{"formula": "tetragonal Ni7MnSb2As2", "sg": "I4/mmm, No. 139", "xc": "r²SCAN", "enthalpy of formation [eV/atom]": -0.2}
{"formula": "orthorhombic IrMgGe", "sg": "Pnma, No. 62", "xc": "r²SCAN", "enthalpy of formation [eV/atom]": -0.5}
{"formula": "monoclinic CrMn5O8", "sg": "C2/m, No. 12", "xc": "r²SCAN+U", "enthalpy of formation [eV/atom]": -2.1}
{"formula": "monoclinic RbCN", "xc": "PET-OMat-S (machine-learned potential)", "enthalpy of formation [eV/atom]": -0.3, "experiment": "RbCN (Fm-3m): formation enthalpy = -117 kJ/mol (298.15 K)"}
{"formula": "monoclinic NiZnSi2O6", "sg": "C2/c, No. 15", "xc": "r²SCAN+U", "enthalpy of formation [eV/atom]": -2.5}
{"formula": "CaAuAs", "sg": "P-6m2", "xc": "LDA", "enthalpy of formation [eV/atom]": -0.9}
{"formula": "CrMn2Pt", "sg": "Fm-3m", "xc": "PBEsol", "remark": "doubtful", "enthalpy of formation [eV/atom]": 0.0}
{"formula": "monoclinic Pt2HfS2Se4", "sg": "C2/m, No. 12", "xc": "LDA", "enthalpy of formation [eV/atom]": -0.8}
{"formula": "cooperite (PtS)", "xc": "LAK", "enthalpy of formation [eV/atom]": -0.6, "experiment": "formation enthalpy = -20.18 kcal/mol (298 K)"}
{"formula": "tetragonal NiPt2Ta", "sg": "I4/mmm, No. 139", "xc": "PBEsol", "enthalpy of formation [eV/atom]": -0.7}
{"formula": "orthorhombic MgSO4", "sg": "Cmcm, No. 63", "xc": "r²SCAN", "enthalpy of formation [eV/atom]": -2.1, "experiment": "formation enthalpy = -1284.9 kJ/mol (298 K)"}
{"formula": "monoclinic HfNiBi2O6", "sg": "Pc, No. 7", "xc": "HSE06+D3", "enthalpy of formation [eV/atom]": -1.9}
{"formula": "monoclinic Ti2NiTe4", "sg": "C2/m, No. 12", "xc": "r²SCAN", "enthalpy of formation [eV/atom]": -0.6}
{"formula": "monoclinic AuAsSe4", "sg": "C2/c, No. 15", "xc": "r²SCAN", "enthalpy of formation [eV/atom]": 0.0}
{"formula": "tetragonal SnPtPdNi", "sg": "P4/nmm, No. 129", "xc": "r²SCAN", "enthalpy of formation [eV/atom]": -0.3}
{"formula": "tetragonal Ni2B", "sg": "I4/mcm, No. 140", "xc": "revPBE+D3", "enthalpy of formation [eV/atom]": -0.4, "experiment": "formation enthalpy = -63.8 kJ/mol, or -0.22 eV/atom (tetragonal, 298 K)"}
{"formula": "cubic GaRuVTa", "sg": "F-43m, No. 216", "xc": "r²SCAN", "enthalpy of formation [eV/atom]": -0.5}
{"formula": "tetragonal Au2Ti", "sg": "P4/nmm, No. 129", "xc": "r²SCAN+rVV10", "enthalpy of formation [eV/atom]": -0.3}
{"formula": "tetragonal ordered Mg0.8Zn0.2Pd", "sg": "P4/mmm, No. 123", "xc": "r²SCAN", "enthalpy of formation [eV/atom]": -0.7}